tetragonal ZnNa₃H₅ [No. 140] / r2SCAN shifted to the HSE06 gap / onset of direct absorption at 1 per μm 5.08 eV / theoretical onset above band gap 0.63 eV / onset of direct absorption at 10 per μm 5.23 eV / direct absorption at 589 nm 0.00 per μm / efficiency of an ideal solar cell 0.5 μm thick by direct absorption 0.0 %
A15 SnMo₃ [No. 223] / r2SCAN+SOC / density of states within about 0.4 eV of the Fermi level 0.551 states/eV per atom
tetragonal SnGaKS₄ [No. 82] / HSE / formation energy -0.81 eV/atom
orthorhombic Sn₃Au₃Sr [No. 59] / r²SCAN / mean Bader charge (Sr) 1.46 e / mean Bader charge (Au) -0.89 e / mean Bader charge (Sn) 0.40 e
monoclinic ZnBa₂SbP [No. 11], free carriers (electrons) / HSE06 + SOC / Seebeck coefficient at 900 K (doping 1e+18 per cm³) -449 μV/K / Seebeck coefficient at 900 K (doping 1e+19 per cm³) -500 μV/K / Seebeck coefficient at 900 K (doping 1e+20 per cm³) -307 μV/K / Seebeck coefficient at 900 K (doping 1e+21 per cm³) -121 μV/K
Cu2InAlSe4 [I-42m], Mg on Cu's site / r2SCAN with HSE06 band edges / transition level above valence band (+1/0) 1.16 eV / transition level below conduction band (+1/0) 0.02 eV
trigonal Ga₂Co₂Ge [No. 164], -1% (0001) biaxial strain / N12 / volume 13.0 Å³/atom
orthorhombic Ti₂Rb₃Br₉ [No. 36] / r2SCAN+U+rVV10 / magnetic moment 0.14 μB/atom